DFT results

- delafossite copper gallium oxide [R-3m]: strained cells' levels (r²SCAN, without spin-orbit coupling) hole deformation potential 2.3 eV
- CuAlSnS4 [Imma]: strained cells' levels (r²SCAN, without spin-orbit coupling) hole deformation potential 0.9 eV